Simulation summary

## rhombohedral barium mercury oxide (BaHgO2) [No. 166]
GGA-PBEsol results
shear modulus (Hill average): 11.85 GPa
Young's modulus (Hill average): 33.06 GPa
elastic constant C11: 64.08 GPa
elastic constant C12: 31.73 GPa
elastic constant C13: 45.55 GPa

## NaVI3 [R-3]
r²SCAN results
density: 4.46 g/cm³
energy above competing phases: 48 meV/atom
cohesive energy: 2.97 eV/atom

## orthorhombic intermetallic K2CaMgBi2 [No. 49]
r²SCAN+rVV10 results
density: 4.25 g/cm³
energy above competing phases: 13 meV/atom
cohesive energy: 2.56 eV/atom

## CsSb2F11 [P21/c]
r²SCAN+rVV10 results
bulk modulus: 17 GPa

## B2 TiRu [No. 221]
r²SCAN results
remark: without LO-TO splitting
highest zone-center phonon frequency: 228 cm-1

## cubic XeKr [No. 225]
GGA-PBE results
density: 1.87 g/cm³
energy above competing phases: -21 meV/atom
cohesive energy: 0.02 eV/atom

## monoclinic KPtO(BO3) [No. 11]
r²SCAN results
density: 5.71 g/cm³
energy above competing phases: 75 meV/atom
cohesive energy: 5.03 eV/atom

## tetragonal magnesium nickel phosphide (MgNi2P2) [No. 139]
r²SCAN results
density: 5.16 g/cm³
cohesive energy: 4.15 eV/atom
states at Fermi level: 0.408 per eV per atom

## rutile-type iron(II) fluoride, double counting: following, kelvin: 600
PBEsol+DMFT at 600 K, paramagnetic results
paramagnet's gap by DMFT: 4.9 eV
paramagnet's largest lasting local moment along one axis by DMFT: 3.9 μB
largest instantaneous local moment along one axis by DMFT: 3.93 μB

## orthorhombic W2SO9 [No. 65]
GGA-PBE results
volume: 13.4 Å³/atom

## RhAs2 [Pa-3]
GGA-PBEsol results
formation energy: -0.39 eV/atom

## WC-type molybdenum monocarbide, at p = 15 GPa
r²SCAN results
resistivity times mean free path, ρλ (in the basal plane): 15.54 10⁻¹⁶ Ω m²
resistivity times mean free path, ρλ (along c): 19.34 10⁻¹⁶ Ω m²

## D022 VPd3 [I4/mmm]
r²SCAN results
density: 10.60 g/cm³
energy above competing phases: -17 meV/atom
cohesive energy: 4.52 eV/atom
states at Fermi level: 0.72 per eV per atom

## Ti2TcH2 [I4/mmm]
r²SCAN results
lowest plasma frequency of any direction: 3.98 eV
highest plasma frequency of any direction: 5.07 eV
root-mean-square Fermi velocity: 5.28 10⁵ m/s
resistivity times mean free path: 14.0 10⁻¹⁶ Ω m²
resistivity times mean free path, along the best axis: 10.8 10⁻¹⁶ Ω m²
resistivity times mean free path, along the worst axis: 16.5 10⁻¹⁶ Ω m²

## rhombohedral intermetallic NiBe4Al [No. 166]
r²SCAN results
density: 3.72 g/cm³
energy above competing phases: 42 meV/atom
cohesive energy: 4.17 eV/atom
states at Fermi level: 0.17 per eV per atom

## tetragonal intermetallic MnFe4Al8 [No. 121]
r²SCAN results
density: 4.73 g/cm³
energy above competing phases: 37 meV/atom
cohesive energy: 4.12 eV/atom
states at Fermi level: 0.46 per eV per atom